First-principles data

When WRh₃Ir₂ [Pmmn] is calculated with r2SCAN, the C_abs/V of a small sphere in water (400–700 nm) is 8.0 μm²/μm³ and the C_abs/V of a small sphere in water (700–1350 nm) is 2.7 μm²/μm³.
When Zr₄Mn₃Ir [P2/m] is calculated with r2SCAN, the DOS(E_F) is 0.73 per eV per atom.
We ran mBEEF on KBiSeTe [R3m] and found that its volume is 34.0 Å3/atom.
We ran r²SCAN+U on PaMo₅O₁₆ [P2] and found that its energy above hull (E_hull) is 0.0 meV atom⁻¹, its crystal density is 5.43 g/cm³ and its spin-orbit-corrected formation energy per atom is -2.285 eV per atom.
We ran PET-OMat-S (machine-learned potential) on the (010) surface of LaAsS [Pnma] (7.9 Å film) and found that its γ_surf is 0.80 J m⁻².
We ran HSE06 on Sr₄HgSn₂ [R3̄m] and found that its theoretical minimum direct energy gap is 0.99 eV, its theoretical band gap with SOC is 0.28 eV and its theoretical minimum direct band gap with spin-orbit coupling is 0.64 eV.
We ran r2SCAN on CuTaSe₃ [Pnma] and found that its number of electrons in occupied 3d states per Cu atom is 9.6, its Cu 3d-band center vs. VBM (occupied states) is -2.65 eV, its number of electrons in occupied 5d states per Ta atom is 3.7, its number of electrons in occupied 4p states per Se atom is 4.5 and its Se 4p-band center vs. VBM (occupied states) is -3.19 eV.
When KTaSi3O9 [P-6c2] is calculated with r2SCAN, the number of electrons in occupied 2p states per O atom is 5.1 and the O 2p-band center vs. VBM (occupied states) is -2.68 eV.
When RhGa2Al [Cmcm] is calculated with r2SCAN, the zz component of the Al electric-field-gradient tensor in its principal axis system is -4.23 ×10²¹ V/m², the Al-site field-gradient asymmetry parameter is 0.59, the magnitude of e²qQ/h at the Al site is 15.0 MHz and the maximum aluminum nuclear quadrupole resonance (NQR) frequency is 4.25 MHz.
When the 121Sb Mössbauer spectrum of Ba₂Pt₂Sb [C2/c] is calculated with r²SCAN+rVV10, the Sb IS vs. InSb is 0.97 mm/s, the Sb Mössbauer quadrupole coupling constant e²qQ is -7.50 mm/s, the zz component of the Sb electric-field-gradient tensor in its principal axis system is 17.1 ×10²¹ V/m² and the Sb-site field-gradient asymmetry parameter is 0.60.
When Ba₃Mg₂Al₇ [R3̄m] is calculated with r2SCAN, the closest Mg–Al contact distance is 2.91 angstrom, the shortest Al–Al bond length is 2.96 angstrom, the closest Ba–Al contact distance is 3.46 angstrom and the closest Ba–Mg contact distance is 3.48 angstrom.
When CsMgVCl₆ [C2] is calculated with r²SCAN+U+rVV10, the effective electron mass at 4° to the a* axis is 6.4 m0 and the b-axis electron effective mass is 9.6 m0.